crystal; symmetry; theory; remark; p-type doping limit above the VBM [eV]; n-type doping limit below the CBM [eV]
In2O3; Pbcn; r2SCAN with HSE06 band edges; -; 1.22; -2.18
BeGeN2; Pna2_1; r2SCAN with HSE06 band edges; -; 1.05; 1.92
Cd3MgTe4; Amm2; r2SCAN+rVV10 with HSE06 band edges; -; -0.01; -0.15
YCaLiBr6; P-31c; r2SCAN+rVV10 with HSE06 band edges; -; 0.93; 0.86
barylite-1O (Be2BaSi2O7); -; r2SCAN with HSE06 band edges; only lower bounds; 1.48; 1.54